hexagonal B1 Ba1 F2 Ga1 O3 (P63/m, #176), antisite oxygen on the fluorine sublattice (OF) by r²SCAN with HSE06 band edges → number of singly occupied orbitals in the +2 charge state 1, number of singly occupied orbitals in the +1 charge state 0.00, number of singly occupied orbitals in the 0 charge state 1, number of singly occupied orbitals in the -1 charge state 0.00